An aluminum self-interstitial in Al2MoO6 [No. 136] was studied in DD-RSH-CAM, where its transition level ε(3+/2+) measured from the VBM equals 2.01 eV and its transition level ε(3+/2+) measured down from the CBM equals 1.04 eV.
Within HSE06, fluorine at the oxygen position in SrO3 [No. 41] (site 8b at 0.12 0.14 0.62) (remark: further charges may be stable) is found to have a transition level ε(0/-) measured from the VBM of 1.16 eV and a transition level ε(0/-) measured down from the CBM of 3.32 eV.
Within HSE06, fluorine at the tellurium position in Nb3Sb2Te5 [No. 217] (site 12d at 0.25 0.5 0) is found to have a transition level ε(+/0) measured from the VBM of 0.54 eV and a transition level ε(+/0) measured down from the CBM of 0.71 eV.
Magnesium on the germanium site in clinoenstatite-type magnesium metagermanate was studied in r²SCAN with HSE06 band edges, where its transition level ε(2+/+) measured from the VBM equals 0.11 eV, its transition level ε(2+/+) measured down from the CBM equals 4.48 eV, its transition level ε(-/2-) measured from the VBM equals 2.67 eV and its transition level ε(-/2-) measured down from the CBM equals 1.93 eV.
Silicon at the gallium position in BaGa2Se4 [No. 66] was studied in r²SCAN+rVV10 with HSE06 band edges (remark: further charges may be stable), where its transition level ε(+/-) measured from the VBM equals 2.62 eV and its transition level ε(+/-) measured down from the CBM equals 0.19 eV.
Oxygen at the phosphorus position in Cd2Si2AsP3 [No. 5] (site 4c at 0.25 0.24 0.3) was studied in HSE06, where its transition level ε(+/-) measured from the VBM equals 1.56 eV and its transition level ε(+/-) measured down from the CBM equals 0.35 eV.
Within HSE06, chlorine at the oxygen position in Bi4V2O11 [No. 2] (site 2i at 0.02 0.76 0.49) (remark: further charges may be stable) is found to have a transition level ε(+/0) measured from the VBM of 2.47 eV and a transition level ε(+/0) measured down from the CBM of 0.83 eV.
Within r2SCAN, the vacancy-zinc pair (Va_Sb–Zn_Ga) in gallium antimonide (GaSb) (remark: the host may rearrange around Zn_Ga–v_Sb(-2)) is found to have a transition level ε(0/2-) measured from the VBM of 0.33 eV.
Within DD-RSH-CAM, interstitial Ru in rhombohedral YOF [R-3m] (remark: further charges may be stable) is found to have a transition level ε(3+/2+) measured from the VBM of 3.08 eV, a transition level ε(3+/2+) measured down from the CBM of 5.46 eV, a transition level ε(2+/+) measured from the VBM of 5.14 eV and a transition level ε(2+/+) measured down from the CBM of 3.39 eV.
Within HSE06, a hydrogen interstitial defect in OsGa3 [No. 136] is found to have a transition level ε(+/-) measured from the VBM of 0.94 eV and a transition level ε(+/-) measured down from the CBM of 0.21 eV.
A hydrogen interstitial defect in RbCu2VS4 [No. 40] was studied in HSE06, where its transition level ε(+/0) measured from the VBM equals 0.59 eV and its transition level ε(+/0) measured down from the CBM equals 1.56 eV.
Within r²SCAN with HSE06 band edges, tin at the bismuth position in BaBi2B4O10 [No. 14] (site 4e at 0.27 0.65 0.63) is found to have a transition level ε(+/0) measured from the VBM of 2.14 eV, a transition level ε(+/0) measured down from the CBM of 2.56 eV, a transition level ε(0/-) measured from the VBM of 2.38 eV and a transition level ε(0/-) measured down from the CBM of 2.32 eV.
Fe on Sb's site in BaSbO2Cl [Cmcm] was studied in DD-RSH-CAM, where its transition level ε(+/0) measured from the VBM equals 0.71 eV, its transition level ε(+/0) measured down from the CBM equals 4.37 eV, its transition level ε(0/-) measured from the VBM equals 1.38 eV and its transition level ε(0/-) measured down from the CBM equals 3.70 eV.
Ca vacancy in Ca3AlN3 [P21/c] (site 4e at 0.35 0.72 0.8) was studied in r²SCAN with HSE06 band edges, where its transition level ε(-/2-) measured from the VBM equals 0.83 eV and its transition level ε(-/2-) measured down from the CBM equals 2.81 eV.
Within DD-RSH-CAM, vanadium at the germanium position in potassium germanyl phosphate (KGeO(PO4)) [No. 33] (site 4a at 0.13 0.5 0.56) is found to have a transition level ε(+/0) measured from the VBM of 2.09 eV, a transition level ε(+/0) measured down from the CBM of 6.16 eV, a transition level ε(0/-) measured from the VBM of 4.16 eV and a transition level ε(0/-) measured down from the CBM of 4.10 eV.
Within HSE06, a sulfur self-interstitial in BaAl4S7 [No. 31] (remark: further charges may be stable) is found to have a transition level ε(2+/0) measured from the VBM of 0.78 eV, a transition level ε(2+/0) measured down from the CBM of 3.37 eV, a transition level ε(0/2-) measured from the VBM of 2.69 eV and a transition level ε(0/2-) measured down from the CBM of 1.46 eV.
Within r²SCAN+rVV10 with HSE06 band edges, a vacant selenium site in Ag3InAl2Se6 [No. 82] (site 8g at 0.23 0.26 0.12) is found to have a transition level ε(2+/0) measured from the VBM of 0.35 eV, a transition level ε(2+/0) measured down from the CBM of 1.45 eV, a transition level ε(0/-) measured from the VBM of 1.66 eV and a transition level ε(0/-) measured down from the CBM of 0.15 eV.
Interstitial Al in AlF3 [P4/nmm] was studied in HSE06 (remark: further charges may be stable), where its transition level ε(3+/+) measured from the VBM equals 5.21 eV, its transition level ε(3+/+) measured down from the CBM equals 4.82 eV, its transition level ε(+/0) measured from the VBM equals 8.07 eV, its transition level ε(+/0) measured down from the CBM equals 1.95 eV, its transition level ε(0/-) measured from the VBM equals 8.35 eV and its transition level ε(0/-) measured down from the CBM equals 1.68 eV.
Copper at the indium position in indium(III) phosphide (InP) was studied in DD-RSH-CAM (remark: further charges may be stable), where its transition level ε(-/2-) measured from the VBM equals 1.23 eV and its transition level ε(-/2-) measured down from the CBM equals 0.23 eV.
Within r²SCAN with HSE06 band edges, a vacant oxygen site in STO (SrTiO3) [No. 167] (remark: further charges may be stable; By its imaginary polar vibration the perfect crystal would distort at 0 K, and these numbers are for the undistorted form) is found to have a transition level ε(2+/+) measured from the VBM of 3.40 eV, a transition level ε(2+/+) measured down from the CBM of 0.00 eV, a transition level ε(+/0) measured from the VBM of 3.40 eV and a transition level ε(+/0) measured down from the CBM of 0.00 eV.
Within DD-RSH-CAM, barium on the zinc site in Ba2ZnN2 [No. 139] is found to have a transition level ε(2+/+) measured from the VBM of 0.06 eV, a transition level ε(2+/+) measured down from the CBM of 1.60 eV, a transition level ε(+/0) measured from the VBM of 0.82 eV and a transition level ε(+/0) measured down from the CBM of 0.85 eV.
Magnesium at the indium position in InGa3N4 [No. 156] was studied in r²SCAN with HSE06 band edges (remark: further charges may be stable), where its transition level ε(0/-) measured from the VBM equals 0.37 eV and its transition level ε(0/-) measured down from the CBM equals 1.49 eV.
Magnesium at the aluminum position in Al5As3S3 [No. 25] (site 2g at 0 0.35 0.03) was studied in DD-RSH-CAM (remark: further charges may be stable), where its transition level ε(0/-) measured from the VBM equals 0.59 eV and its transition level ε(0/-) measured down from the CBM equals 2.08 eV.
Within r²SCAN with HSE06 band edges, a vacant tellurium site in Ag2TeS3 [No. 9] (remark: further charges may be stable) is found to have a transition level ε(2+/+) measured from the VBM of 0.14 eV, a transition level ε(2+/+) measured down from the CBM of 2.13 eV, a transition level ε(+/0) measured from the VBM of 0.65 eV, a transition level ε(+/0) measured down from the CBM of 1.62 eV, a transition level ε(0/2-) measured from the VBM of 1.69 eV and a transition level ε(0/2-) measured down from the CBM of 0.58 eV.